Calculated properties

When MgH2(101) (P42/mnm) with an InP(110) (F-43m) overlayer, lattice match 2 is calculated with r²SCAN+rVV10 with HSE06 band edges, the valence band offset (InP relative to MgH2) is 1.98 eV and the conduction band offset (InP relative to MgH2) is -1.52 eV.